Calculated properties

NaCrP2Se6 in C2 | r2SCAN+rVV10 | hole effective mass parallel to the layers 1.6 mₑ | m_dh* 1.9 mₑ | hole effective density of states (Nv) at 300 K 6.3e+19 cm^-3 | VB1–VB2 splitting in the spin channel of the VBM 0.25 eV | magnitude of the VBM offset between spin channels 0.41 eV